Calculations on Ca3Cu2O5 [Immm] (+1% biaxial strain in the (010) plane, other dimensions held) with DFT (r2SCAN) yield a calculated VBM–CBM gap of 0.00 eV.